DFT results

We ran LAK on monoclinic Pb3Ge5Se2Te6 [Cm] (+1% [100] uniaxial strain, lateral dimensions fixed) and found that its CBM effective mass is 0.41 m_e.

We ran PBEsol on C24H14N2O2Se2 [P21/c] (remark: doubtful) and found that its CBM effective mass is 4.36 m_e.